DFT results

- yttrium indium germanide Y2InGe2 (Cmmm): DFT-r2SCAN energy above hull (E_hull) 77 meV atom⁻¹, E_coh 4.41 eV per atom, DOS(E_F) 0.36 per eV per atom, Sommerfeld constant without mass enhancement 4.25 mJ/(mol K²), ρ_calc 6.20 g/cm^3
- Ca-Pt-Al compound CaPtAl4 (Pmma): DFT-r2SCAN energy above hull (E_hull) 88 meV atom⁻¹, E_coh 4.34 eV per atom, DOS(E_F) 0.21 per eV per atom, Sommerfeld constant without mass enhancement 3.00 mJ/(mol K²), ρ_calc 5.08 g/cm^3, formation energy per atom including spin-orbit coupling -0.645 eV per atom
- CaLaIn (P3m1): DFT-r2SCAN energy above hull (E_hull) 81 meV atom⁻¹, E_coh 3.29 eV per atom, DOS(E_F) 0.13 per eV per atom, Sommerfeld constant without mass enhancement 0.90 mJ/(mol K²), ρ_calc 5.01 g/cm^3
- As1 Sc5 Te5 (C2/m): r²SCAN+rVV10 energy above hull (E_hull) 44 meV atom⁻¹, E_coh 4.78 eV per atom, DOS(E_F) 0.43 per eV per atom, Sommerfeld constant without mass enhancement 11.1 mJ/(mol K²), ρ_calc 5.44 g/cm^3, formation energy per atom including spin-orbit coupling -1.445 eV per atom